First-principles data

Within r²SCAN+U, stibivanite-2O (VSb2O5) is found to have a total spin moment of 0.00 μB/formula unit.

SnVSe2 [P-6m2, #187] was studied in r²SCAN, where its total spin moment equals 0.00 μB/formula unit.

Cs3AgSe2 [R-3c, #167] was studied in r²SCAN+rVV10, where its total spin moment per formula unit equals 0.00 μB.

FeNi3 [Fmmm] was studied in r²SCAN (remark: another spin order may be lower), where its total magnetization per formula unit equals 5.18 μB.

MgVPBr [P4/mmm] was studied in GGA-PBEsol, where its magnetic moment equals 0.00 μB/formula unit.

Within r²SCAN, CaZn2N2 [P-3m1, #164] is found to have a total magnetic moment of 0.00 μB/formula unit.

KNbMoO6 [P41, #76] was studied in r²SCAN+rVV10, where its total magnetic moment equals 0.00 μB per formula unit.

MgTa4N3 [P-1] was studied in r²SCAN, where its magnetic moment equals 0.00 μB/formula unit.

Pt3PdFe4 [P4mm, #99] was studied in LDA (remark: another spin order may be lower), where its magnetic moment equals 12.30 μB per formula unit.

K2ZnV2O7 [P42/mnm, #136] was studied in r²SCAN+U, where its magnetic moment equals 0.00 μB per formula unit.

Within r²SCAN, BaCaMn2O6 [P-6m2, #187] (remark: another spin order may be lower) is found to have a total magnetic moment per formula unit of 6.00 μB.

Within LAK, Rb3Na2SiP3 [Ibam, #72] is found to have a net magnetic moment of 0.00 μB/formula unit.

CoNiCu9Al [P3m1, #156] was studied in MS0 (remark: another spin order may be lower), where its net moment per formula unit equals 1.76 μB.

Within r²SCAN, Mg3IrO6 [Ia-3, #206] is found to have a magnetic moment per formula unit of 0.00 μB.

Within r²SCAN, CdBeO2 [P-421m, #113] is found to have a total spin moment of 0.00 μB per formula unit.

KAg2Se2 [I4/mmm, #139] was studied in r²SCAN, where its net magnetic moment equals 0.00 μB per formula unit.

Within r²SCAN+rVV10, Ba8P5Se [I-4] is found to have a total magnetization per formula unit of 0.71 μB.

Within r²SCAN, L12 Pd3Fe [Pm-3m, #221] is found to have a magnetic moment per formula unit of 4.47 μB.

MoMnRuRh [P4mm] was studied in r²SCAN, where its net magnetic moment equals 0.00 μB/formula unit.

MgAuInS2 [P4mm, #99] was studied in r²SCAN+rVV10, where its total spin moment equals 0.00 μB per formula unit.

Within rev-vdW-DF2, ferrous orthotitanate (Fe2TiO4) [Imma, #74] is found to have a magnetic moment per formula unit of 0.19 μB.

Within r²SCAN+rVV10, Cs2ReCl4F2 [C2/m] is found to have a magnetic moment per formula unit of 0.00 μB.

RbSbCrO4 [R-3, #148] was studied in r²SCAN (remark: another spin order may be lower), where its magnetic moment equals 3.00 μB/formula unit.

sodium ferrate(VI) (Na2FeO4) [Cmcm, #63] was studied in GGA-PBE (remark: other calculations of this phase find no net moment), where its net magnetic moment equals 2.00 μB per formula unit.

Within r²SCAN, K3Cr11S18 [C2/m, #12] is found to have a net magnetic moment of 0.00 μB per formula unit.

Within r²SCAN, Cs2NaP7 [Cm, #8] is found to have a total magnetic moment per formula unit of 0.00 μB.

Within GGA-PBEsol, AgPdO3 [R-3] is found to have a net magnetic moment of 0.00 μB/formula unit.

Within GGA-PBE, Mo4PtB4 [P2221, #17] is found to have a magnetic moment of 0.00 μB/formula unit.

Within r²SCAN+rVV10, Tl2Cu2TiTe4 [C222, #21] is found to have a total magnetization per formula unit of 0.00 μB.

tantalum(IV) selenide (TaSe2) [P-62c, #190] was studied in r²SCAN+rVV10 (remark: the magnetic order is undecided), where its total spin moment equals 0.73 μB per formula unit.

Within r²SCAN+rVV10, dibarium silicide (Ba2Si) [Pnma, #62] is found to have a magnetic moment of 0.00 μB/formula unit.

Within r²SCAN, TcMn6Os [Amm2, #38] is found to have a magnetic moment of 6.5 μB/formula unit.